Calculated properties

crystal, symmetry, theory, result, experimental value
V-Ni-Pd compound VNi2Pd6, C2/m, r2SCAN, energy above hull (E_hull) 55 meV atom⁻¹; cohesive energy per atom 4.39 eV/atom; DOS at E_F 0.93 per eV per atom; bare Sommerfeld coefficient 19.80 mJ/(mol K²); density ρ 10.76 g/cm3, -
bismuth thorium telluride (BiThTe), P4/nmm, r²SCAN+rVV10, energy above hull (E_hull) 0.0 meV atom⁻¹; cohesive energy per atom 4.89 eV/atom; DOS at E_F 0.48 per eV per atom; bare Sommerfeld coefficient 3.39 mJ/(mol K²); density ρ 10.13 g/cm3; formation energy per atom including spin-orbit coupling -1.074 eV/atom, -
Ca2SnN, Cmcm, r2SCAN, energy above hull (E_hull) 13 meV atom⁻¹; cohesive energy per atom 3.92 eV/atom; DOS at E_F 0.16 per eV per atom; bare Sommerfeld coefficient 1.52 mJ/(mol K²); density ρ 4.08 g/cm3; formation energy per atom including spin-orbit coupling -0.871 eV/atom, -
Cu-Au-Ga compound Cu8Au4Ga, Pmm2, r2SCAN, energy above hull (E_hull) 88 meV atom⁻¹; cohesive energy per atom 3.65 eV/atom; DOS at E_F 0.26 per eV per atom; bare Sommerfeld coefficient 7.9 mJ/(mol K²); density ρ 12.37 g/cm3; formation energy per atom including spin-orbit coupling 0.011 eV/atom, -
Ca-Pd-Au compound Ca5Pd2Au, I4/mcm, r2SCAN, energy above hull (E_hull) 0.0 meV atom⁻¹; cohesive energy per atom 3.39 eV/atom; DOS at E_F 0.61 per eV per atom; bare Sommerfeld coefficient 11.60 mJ/(mol K²); density ρ 4.76 g/cm3; formation energy per atom including spin-orbit coupling -0.638 eV/atom, -
Pd4In3Sn, Im-3m, r2SCAN, energy above hull (E_hull) 49 meV atom⁻¹; cohesive energy per atom 3.86 eV/atom; DOS at E_F 0.27 per eV per atom; bare Sommerfeld coefficient 5.12 mJ/(mol K²); density ρ 10.44 g/cm3; formation energy per atom including spin-orbit coupling -0.502 eV/atom, -
Sc5Ni2Sb, I4/mcm, r2SCAN, energy above hull (E_hull) 15 meV atom⁻¹; cohesive energy per atom 4.57 eV/atom; DOS at E_F 0.82 per eV per atom; bare Sommerfeld coefficient 15.36 mJ/(mol K²); density ρ 4.86 g/cm3; formation energy per atom including spin-orbit coupling -0.567 eV/atom, -
one-dimensional long-period superstructure PdCu3, P4/mmm, r2SCAN, energy above hull (E_hull) 0.0 meV atom⁻¹; cohesive energy per atom 4.05 eV/atom; DOS at E_F 0.26 per eV per atom; bare Sommerfeld coefficient 2.44 mJ/(mol K²); density ρ 9.96 g/cm3, "PdCu3 (disordered fcc (A1), Fm-3m): Sommerfeld coefficient = 3.08 mJ/(mol K²)"
Ti-Cu-Sn compound TiCu4Sn, F-43m, r2SCAN, energy above hull (E_hull) 89 meV atom⁻¹; cohesive energy per atom 3.95 eV/atom; DOS at E_F 0.39 per eV per atom; bare Sommerfeld coefficient 5.52 mJ/(mol K²); density ρ 8.30 g/cm3; formation energy per atom including spin-orbit coupling -0.032 eV/atom, -
Ca-Cu-Ga compound CaCu2Ga2, P4/nmm, r2SCAN, energy above hull (E_hull) 22 meV atom⁻¹; cohesive energy per atom 3.45 eV/atom; DOS at E_F 0.43 per eV per atom; bare Sommerfeld coefficient 5.10 mJ/(mol K²); density ρ 5.85 g/cm3, -
MoCoNi4, C2/m, r2SCAN, energy above hull (E_hull) 63 meV atom⁻¹; cohesive energy per atom 4.81 eV/atom; DOS at E_F 0.65 per eV per atom; bare Sommerfeld coefficient 9.24 mJ/(mol K²); density ρ 9.54 g/cm3, -
Hf-Ti-Co-Cu compound HfTiCoCu, F-43m, r2SCAN, energy above hull (E_hull) 78 meV atom⁻¹; cohesive energy per atom 5.13 eV/atom; DOS at E_F 0.45 per eV per atom; bare Sommerfeld coefficient 4.24 mJ/(mol K²); density ρ 9.53 g/cm3; formation energy per atom including spin-orbit coupling -0.219 eV/atom, -
cesium copper telluride (Cs3Cu20Te13), Fm-3, r2SCAN, energy above hull (E_hull) 13 meV atom⁻¹; cohesive energy per atom 3.29 eV/atom; DOS at E_F 0.23 per eV per atom; bare Sommerfeld coefficient 19.8 mJ/(mol K²); density ρ 6.78 g/cm3; formation energy per atom including spin-orbit coupling -0.248 eV/atom, -
lead selenide (Pb6Se5), C2/m, r²SCAN+rVV10, energy above hull (E_hull) 110 meV atom⁻¹; cohesive energy per atom 3.42 eV/atom; DOS at E_F 0.08 per eV per atom; bare Sommerfeld coefficient 2.1 mJ/(mol K²); density ρ 8.28 g/cm3; formation energy per atom including spin-orbit coupling -0.414 eV/atom, -
Ca-Y-Au-In compound CaYAu2In4, Amm2, r2SCAN, energy above hull (E_hull) 21 meV atom⁻¹; cohesive energy per atom 3.47 eV/atom; DOS at E_F 0.24 per eV per atom; bare Sommerfeld coefficient 4.64 mJ/(mol K²); density ρ 8.81 g/cm3; formation energy per atom including spin-orbit coupling -0.655 eV/atom, -
MgRh5Zn6, Immm, r2SCAN, energy above hull (E_hull) 0.0 meV atom⁻¹; cohesive energy per atom 3.62 eV/atom; DOS at E_F 0.28 per eV per atom; bare Sommerfeld coefficient 8.0 mJ/(mol K²); density ρ 9.45 g/cm3, -